Calculated properties

monoclinic Cu2ZnSiSeS3 [#8]
functional: r2SCAN meta-GGA
remark: signs depend on the cell's orientation
r31: -0.16 pm/V
r62: -0.12 pm/V
r11: 0.03 pm/V
r21: -0.03 pm/V

rhombohedral ZrTa(PO4)3 [#161]
functional: r2SCAN meta-GGA
remark: signs depend on the cell's orientation
r33: 1.14 pm/V
r22: -0.40 pm/V
r13: -0.15 pm/V
r51: 0.07 pm/V

tetragonal Mg2SnSiN4 [#121]
functional: r2SCAN meta-GGA
remark: signs depend on the cell's orientation
r41: -1.03 pm/V
r63: -0.80 pm/V

orthorhombic Te2SO7 [#31]
functional: r²SCAN and r²SCAN+rVV10
remark: signs depend on the cell's orientation
r33: 8.32 pm/V
r51: 7.04 pm/V
r13: 2.93 pm/V
r23: -0.35 pm/V
r42: 0.24 pm/V

tetragonal C24H20BRb (rubidium tetraphenylborate) [#121]
functional: r²SCAN and r²SCAN+rVV10
remark: signs depend on the cell's orientation
r41: -0.43 pm/V
r63: -0.30 pm/V

tetragonal Cu2GaBS4 [#82]
functional: r2SCAN meta-GGA
remark: signs depend on the cell's orientation
r51: 1.55 pm/V
r13: 1.42 pm/V
r41: 1.23 pm/V
r63: 0.58 pm/V

orthorhombic NaGe3P3 [#26]
functional: r2SCAN meta-GGA
remark: signs depend on the cell's orientation
r33: 1.98 pm/V
r13: 0.74 pm/V
r42: -0.61 pm/V
r51: 0.48 pm/V
r23: -0.15 pm/V

triclinic AgIn3Se5 [#1]
functional: r²SCAN and r²SCAN+rVV10
remark: signs depend on the cell's orientation
r52: 3.27 pm/V
r42: 1.21 pm/V
r51: 1.13 pm/V
r23: 0.95 pm/V
r13: 0.90 pm/V
r61: 0.83 pm/V